r2SCAN meta-GGA predicts that the (101̄2) Mo₅N₃ surface (No. 194) has a WF of 4.36 eV.
r2SCAN+D4 gives the (30-31) surface of Ti3Se4 (P63/m) a WF of 4.41 eV.
r2SCAN meta-GGA gives the (110) surface of Ca2Cu2Si (C2/c) a WF of 2.22 eV.
r2SCAN meta-GGA gives the (010) surface of MnNi5 (Cmmm) (ending in 2 Ni over MnNi) a WF of 4.64 eV.
r2SCAN meta-GGA predicts that the (001) surface of CaPrSi3 (P21/m) has a WF of 2.48 eV.
WC gives the (110) surface of MoMn2Ga (P4/mmm) (4.2 Å film) (remark: doubtful) a WF of 4.56 eV.
r2SCAN meta-GGA predicts that the (001) Al₃InN₄ surface (No. 8) (terminated by Al over N and N) has a WF of 5.16 eV.
r2SCAN meta-GGA gives the (111) perovskite-type Rh₃TmB surface (terminated by B over TmRh₃) a WF of 4.81 eV.
DFT-LDA gives the (0001) surface of Pd3Cu (P63/mmc) (4.4 Å film) a WF of 5.54 eV.
DFT (PBEsol) gives the (101) surface of Nb5Ga3 (I4/mcm) (4.5 Å film) a WF of 4.21 eV.
HSE06 hybrid DFT gives the (001) PtCo surface (No. 141) (thickness t = 9.4 Å) a WF of 4.86 eV.
DFT-LDA gives the (101̄0) Co₅Fe surface (No. 189) (thickness t = 7.4 Å) a WF of 4.26 eV.